We ran DFT-HSE06 on Cs₂TlF₅ (Immm) and found that its computed lowest direct bandgap is 5.27 eV.